DFT results

Calculations on WMo2CrN4 (space group P-6m2) with DFT (r2SCAN) yield a conventional cell volume of 76.45 Å³ and a number of atoms in the cell of 8.

With optPBE-vdW, we obtain for trigonal Pt₂SnVS₈ (space group P3m1) a unit cell volume (Z = 1) of 248.1 Å³.

Calculations on monoclinic Ga₂Mg₃O₄ (space group Pm) with DFT (r2SCAN) yield a unit cell volume of 801.4 Å³, a number of formula units Z of 8 and a volume per atom of 11.13 Å³.

With DFT-PBEsol, we obtain for orthorhombic MnPt₄Fe₅ (space group Pmmm) a cell volume V (Z = 1) of 129.6 Å³.